* InSnF3 (space group Cmcm): r2SCAN+rVV10 nearest neighbours (Sn–F) 2.07 Å, nearest neighbours (In–F) 2.49 Å
* Ag9Au2Zn (space group P4/mmm): r2SCAN nearest neighbours (Ag–Ag) 2.84 Å, nearest neighbours (Ag–Zn) 2.84 Å, nearest neighbours (Ag–Au) 2.90 Å
* CaPtAgGa2 (space group P4/nmm): r2SCAN nearest neighbours (Pt–Ga) 2.45 Å, nearest neighbours (Ag–Ga) 2.65 Å, nearest neighbours (Ca–Pt) 3.24 Å
* CaPtAs (space group I41md): r2SCAN nearest neighbours (Pt–As) 2.43 Å, nearest neighbours (Ca–As) 3.16 Å
* Ag3MnPd3O8 (space group C2/m): r2SCAN nearest neighbours (Mn–O) 1.90 Å, nearest neighbours (Pd–O) 2.02 Å, nearest neighbours (Ag–O) 2.08 Å
* Ca2AgGa2 (space group P4/mbm): r2SCAN nearest neighbours (Ga–Ga) 2.56 Å, nearest neighbours (Ag–Ga) 2.81 Å, nearest neighbours (Ca–Ga) 3.06 Å
* Cd4BeSe5 (space group I-4): r2SCAN+rVV10 nearest neighbours (Be–Se) 2.25 Å, nearest neighbours (Cd–Se) 2.63 Å
* Ba3Zn2In3 (space group C2/m): r2SCAN nearest neighbours (Zn–Zn) 2.63 Å, nearest neighbours (Zn–In) 2.75 Å, nearest neighbours (Ba–Zn) 3.40 Å, nearest neighbours (Ba–In) 3.61 Å
* Rb2Pu3Se6 (space group C2/m): r2SCAN+rVV10 nearest neighbours (Pu–Se) 2.87 Å, nearest neighbours (Rb–Se) 3.44 Å
* Ca6Mg2Rh (space group Fm-3m): r2SCAN nearest neighbours (Ca–Rh) 2.70 Å, nearest neighbours (Ca–Mg) 3.82 Å
* V2WCr (space group Immm): r2SCAN nearest neighbours (V–Cr) 2.52 Å, nearest neighbours (W–Cr) 2.61 Å
* LiCmTiO4 (space group P4/nmm): r2SCAN nearest neighbours (Ti–O) 1.78 Å, nearest neighbours (Li–O) 2.00 Å, nearest neighbours (Cm–O) 2.30 Å